DFT results

Sn2Si5Ge (Pm) / HSE06 / average volume per atom: 24 Å3/atom
rhombohedral Ag$_{2}$GeTeO$_{6}$ (No. 146) / r²SCAN shifted to the HSE06 gap / calculated absorption threshold measured from the band-gap energy: 0.75 eV / direct absorption edge (α = 10 μm⁻¹): 4.27 eV / α at 589 nm (direct transitions only): 0.44 per μm / ideal solar cell efficiency for a 0.5 μm thick absorber with direct absorption only: 11.7 %
CuRhVS4 (Imma) / r²SCAN / net magnetization: 0.2 μB per atom
La4MgAg5 (P4/mmm) / r²SCAN / interband ε$_{2}$ at 0.5 eV: 65 / interband ε$_{2}$ at 0.75 eV: 32 / interband ε$_{2}$ at 1 eV: 25 / interband ε$_{2}$ at 1.25 eV: 21 / interband ε$_{2}$ at 1.5 eV: 18 / interband ε$_{2}$ at 2 eV: 15